Computed values

With r²SCAN, we obtain for the (102) surface of Ti2NbC3 in Pnma an E_surf of 1.93 J/m^2.

Calculations on a (110)-oriented Zn₂HfMg surface in Fm-3m (t_film = 4.6 Å) with r²SCAN yield an E_surf of 1.22 J/m^2.

Calculations on the (100) surface of Ni13Zn3 in Amm2 with r²SCAN yield an E_surf of 2.14 J/m^2.

Calculations on a (10-10)-oriented Bi₂Ba₃TeO₉ surface in P-3c1 (O termination above BaBi) with r²SCAN yield an E_surf of 0.69 J/m^2.

With r²SCAN, we obtain for a (100)-oriented La₂CaO₄ surface in Cmce (remark: may be polar) an E_surf of 1.71 J/m^2.

Calculations on the (001) surface of D023-ZrGa3 in I4/mmm with r2SCAN+rVV10 yield an E_surf of 1.51 J/m^2.

Calculations on a (110)-oriented CsCl-type potassium fluoride surface (t_film = 11.2 Å) with HSE06 yield an E_surf of 0.31 J/m^2.

Calculations on the (10-12) surface of BaMgBe4 in P6/mmm with PBEsol yield an E_surf of 1.01 J/m^2.